DFT results

We ran r2SCAN meta-GGA on Au4Si in C2221 and found that its partial DOS of Au 5d states at E_F per eV and Au atom is 0.030 and its partial DOS of Si 3p states at E_F per eV and Si atom is 0.13.

We ran r2SCAN+rVV10 on Sr2MnHfSe5 in Cmc21 and found that its vibrational free energy at 50 K is 23 meV per atom, its vibrational free energy at 100 K is 18 meV per atom, its vibrational free energy at 200 K is -7 meV per atom, its vibrational free energy at 298 K is -43 meV per atom, its vibrational free energy at 600 K is -197 meV per atom and its vibrational free energy at 1000 K is -462 meV per atom.

When TiV2 in I4/mmm is calculated with r2SCAN meta-GGA, the interband part of Im ε(ω) at a photon energy of 3 eV is 17 and the interband part of Im ε(ω) at a photon energy of 5 eV is 8.4.

We ran r2SCAN meta-GGA on Co3Cu in R-3m (remark: metallic, and in good metals electrons carry most of the heat) and found that its K/G is 2.22, its longitudinal wave velocity is 5.93 km s⁻¹, its transverse acoustic velocity is 3.14 km s⁻¹, its Debye sound velocity v_D is 3.51 km s⁻¹, its Debye temperature T_D is 471 K and its minimum lattice thermal conductivity is 1.4 W/(m K).

We ran r2SCAN+rVV10 on a film of monoclinic NbSb2(10-1) on trigonal HfSe2(0001) (remark: this method failed a lab check: work of separation) and found that its separation work is 0.28 J/m^2.

When V6IrAl in Pm-3, cubic is calculated with rSCAN, the electronic DOS in a window of about ±0.4 eV centered on the Fermi energy is 0.893 states/eV per atom.

We ran r2SCAN meta-GGA on lutetium dioxycarbonate in Fmm2, orthorhombic and found that its CBM effective mass is 1.20 m₀.

We ran r2SCAN meta-GGA on a Mn substitutional on Ta in Ta3Co in Pm-3n, cubic (1/24 substitution) (remark: doubtful) and found that its substitution energy E_sub is 0.26 eV.